First-principles data

compound & space group & functional & cell volume (18 atoms) [Å³] \\
\hline
trigonal InCa3TlTe4 & P-3m1 & DFT (r2SCAN) & 600.3 \\